| formula | symmetry | system | method | remark | E_vac − E_CBM [eV] |
|---|---|---|---|---|---|
| (010)-oriented In2AlNP2 surface | Imm2 | 5.9 Å slab | r2SCAN+D3(BJ) | - | 4.39 |
| (01-1)-oriented Au2SnF8 surface | P-1 | F termination above F and F, from the bulk band edges | r2SCAN+rVV10 | - | 7.21 |
| (101)-oriented BaPr2MnS5 surface | I4/mcm | S termination above BaMn, from the bulk band edges | HSE06 | 4f levels left out | 2.84 |
| (100)-oriented AuSc3O6 surface | P-1 | O termination above Sc, from the bulk band edges | HSE06 | - | 3.05 |
| (011)-oriented ordered Ga1.5Al0.5O3 surface | P-1 | Ga termination above O, from the bulk band edges | HSE06 | - | 4.42 |
| (100)-oriented Sr2CoTaO6 surface | Fm-3m | Sr2O2 termination above CoTaO4, from the bulk band edges | r2SCAN+U | - | 1.48 |
| (100)-oriented Gd(NO3)(OH)2 surface | P2_1 | 2 O termination above H, from the bulk band edges | HSE06 | - | 2.99 |
| GeSbTe3 | R-3 | (10-14) surface, ending in Te over Ge, from the bulk band edges | r2SCAN+rVV10 | - | 4.67 |
| CaZn2P2 | P-3m1 | (10-12) surface, ending in half a plane of Ca over Zn, from the bulk band edges | HSE06 | - | 2.08 |
| (111)-oriented ordered Ba0.25Sr0.75S surface | P4/mmm | SrS termination above SrS and SrS, from the bulk band edges | r2SCAN+rVV10 | - | 2.15 |
| (100)-oriented YWN3 surface | Ama2 | 5.6 Å slab | HSEsol | - | 2.29 |
| Sc2InN3 | Pmmn | (010) surface, 6.8 Å film | HSE06 | - | 2.16 |